First-principles data

formula & space group & theory & result \\
\hline
MgZn$_3$Se$_4$ & P$\bar{4}$3m & r2SCAN & volume of the conventional unit cell 189.0 Å³; number of formula units Z 1; volume per atom 23.62 Å³ \\
SmZr2F11 & Ibam & r2SCAN & volume of the conventional unit cell (56 atoms) 838.9 Å³ \\
B2NP & Pmn21 & PBEsol & volume of the conventional unit cell 68.40 Å³; number of formula units Z 2; volume per atom 8.550 Å³ \\
PbMg$_2$Se$_2$Te & Immm & r2SCAN & volume of the conventional unit cell 310.8 Å³; number of formula units Z 2 \\